| crystal | space group | functional | mean Bader basin volume (Rb) [Å³] | mean Bader basin volume (Pd) [Å³] | mean Bader basin volume (U) [Å³] | mean Bader basin volume (S) [Å³] |
|---|---|---|---|---|---|---|
| Rb2Pd3US6 (rubidium palladium uranium sulfide) | Fmmm, orthorhombic | r2SCAN | 28.4 | 19.7 | 19.1 | 28.2 |